Computed values

r²SCAN predicts that a neutral zirconium vacancy (VZr) in RhSnZr [P-62c] (Zr-rich) has a unrelaxed formation energy of 3.63 eV and a change of net moment of 0.0 μB. r2SCAN with HSE06 band edges predicts that a nitrogen dopant on an oxygen site (NO) in orthorhombic O12P2WZr2 (site 8d at 0.07 0.35 0.87) has a zero phonon line (electron capture at charge 0) of 3.24 eV, a relaxation energy (electron capture at charge 0) of 1.25 eV, a mean phonon energy (electron capture at charge 0) of 79 meV, a lower bound on the Huang Rhys factor (electron capture at charge 0) of 15.8 and an emission peak if radiative (electron capture at charge 0) of 1.99 eV. r2SCAN + SOC predicts that conduction electrons in Na2O4Te [Pbcn] has a Seebeck coefficient at 300 K (doping 1e+18 per cm³) of -411 μV/K, a Seebeck coefficient at 300 K (doping 1e+19 per cm³) of -220 μV/K and a Seebeck coefficient at 300 K (doping 1e+20 per cm³) of -78 μV/K. HSE06 gives CdN2Si [Pna2_1] a calculated least direct gap of 3.35 eV and a calculated band gap with spin-orbit coupling of 2.80 eV. HSE06 gives Rb2Tl2RhO6 [C2/m] a sizes of the largest moments within atomic spheres (Rh) of 0.62 μB. r2SCAN+U predicts that GdMnSbO6 [P312] has an electron effective mass of 8.70 electron masses. r²SCAN predicts that Gd3AlCrS7 [P1] has a rms displacement at 298 K (Gd, a) of 0.096 Å, a rms displacement at 298 K (Gd, b) of 0.091 Å, a rms displacement at 298 K (Gd, c) of 0.090 Å, a rms displacement at 298 K (Al, a) of 0.078 Å, a rms displacement at 298 K (Al, b) of 0.093 Å and a rms displacement at 298 K (Al, c) of 0.093 Å. PBEsol predicts that Ag2CaTe2 [P-3m1] (remark: doubtful) has a static dielectric constant of 15.6. r²SCAN predicts that ordered PdGe0.25Si0.75 [Pm] has a resistivity times mean free path along worst axis of 18.2 ×10⁻¹⁶ Ω m². r2SCAN shifted to the HSE06 gap predicts that BiLa3O3 [C2/m] has a calculated onset above band gap of 0.26 eV, an onset of direct absorption at 10 per μm of 1.67 eV and an efficiency of an ideal solar cell 0.5 μm thick by direct absorption of 25.2 %. r2SCAN+rVV10 predicts that a film of La2Sn2O7(100) on SrTiO3(100) has a work of separation of 1.90 J/m², a shortest distance across of 1.89 Å and an interface dipole of -1.10 eV. HSE06 predicts that ordered Hf0.75Zr0.25Si [Pm] has a calculated band gap with spin-orbit coupling of 0.00 eV. MS2 gives NaCl-type SYb (remark: the same as without the splitting, since it is a metal in MS2) a highest phonon at Γ with LO-TO splitting of 242 cm⁻¹. Experimentally, SYb (Fm-3m) has a zone-centre LO phonon of 276 cm⁻¹ (77 K, IR). r²SCAN gives O8ScV2Y [I-4m2] a formation energy of -3.20 eV per atom. r2SCAN+rVV10 predicts that BaPSc [P4/nmm] has a formation energy of -1.11 eV per atom. r2SCAN+rVV10 predicts that S5Zn3Zr [P31m] has a density of 4.02 g/cm³, an energy above competing phases of 67 meV/atom and a cohesive energy of 4.11 eV/atom. PET-OMAD-S (machine-learned potential) gives ordered Sc0.5Al0.5N [P4/nmm] (at 1.5 GPa) a lowest optical phonon at the zone centre (negative if imaginary) of 177.1 cm⁻¹. r2SCAN+U gives CoLi2O4Sn [C2] a mean Bader basin volume (Li) of 3.0 Å³, a mean Bader basin volume (Co) of 9.1 Å³, a mean Bader basin volume (Sn) of 9.6 Å³ and a mean Bader basin volume (O) of 13.3 Å³. r²SCAN gives Ba2BiO6Sb [R-3] a strongest Raman line of 685 cm-1, a strongest Raman line percent of area of 66, a strongest Raman line efficiency of 1100 ×10⁻⁹ per cm per sr, a total Raman efficiency of 1700 ×10⁻⁹ per cm per sr and a mean electronic permittivity of 4.90. r²SCAN gives S5ScY4 [I4/mmm] a plasma frequency of 6.20 eV, a rms Fermi velocity of 7.99 ×10⁵ m/s, a resistivity times mean free path of 10.8 ×10⁻¹⁶ Ω m², a lowest plasma frequency of 5.99 eV, a highest plasma frequency of 6.30 eV and a resistivity times mean free path along best axis of 10.3 ×10⁻¹⁶ Ω m². r²SCAN predicts that monoclinic HO2Tb(10-1) surface (H-terminated, with O beneath) has a surface energy of 0.75 J/m². r²SCAN gives MnNiSb2 [P-3m1] a width of hyperbolic range of 0.00 eV and a mean interband ε2 from 800 to 2500 nm of 42. LDA gives Li2AgAuZrS4 [I222] a formation energy of -1.01 eV per atom. PBE+D3 predicts that K2Mo3O10 [C2/c] (remark: of the electrons alone, at long wavelengths) has a refractive index of 1.81 and a birefringence of 0.103. r²SCAN gives Cr6Ta7 [R-3m] a states at Fermi level with spin-orbit coupling of 0.86 per eV per atom and a cohesive energy with spin-orbit coupling of 5.58 eV/atom. r²SCAN predicts that gamma-Ag2WO4 [Fd-3m] has a formation energy of -1.39 eV per atom. Measurements on Ag2WO4 (phase not stated) find a formation enthalpy of -221.2 kcal/mol (298 K). r²SCAN gives Cu2Ga2LaY [P-3m1] an interband ε2 (0.5 eV) of 63, an interband ε2 (0.75 eV) of 43, an interband ε2 (1 eV) of 25, an interband ε2 (1.25 eV) of 23, an interband ε2 (1.5 eV) of 23 and an interband ε2 (2 eV) of 11. r²SCAN predicts that AlTi5Zn2(100) surface [I4/mmm] (5.9 Å film) has a surface energy of 1.93 J/m². HSE06 predicts that a neutral interstitial hydrogen atom (H_{i}) in AgSbSn [F-43m] (24-atom cell) has a calculated gap between filled and empty levels of 0.000 eV. r2SCAN+U predicts that F2HMn2O3P [Pnma] has an electron effective mass of 1.40 electron masses. r2SCAN+DMFT at 600 K with a fixed double counting, paramagnetic gives As4Fe3Hf [Pm] (double counting: fixed, bands: r2scan, kelvin: 600) a paramagnet's gap by DMFT of 0.0 eV, a paramagnet's largest lasting local moment along one axis by DMFT of 1.14 μB and a largest instantaneous local moment along one axis by DMFT of 2.02 μB. r²SCAN gives IrNi2Zn8 [C2/m] a shear modulus of 50.5 GPa, a Young's modulus of 135 GPa, a Poisson ratio of 0.34, a density of 9.70 g/cm³, a hydrostatic bulk modulus of 137 GPa and a universal anisotropy index of 3.3.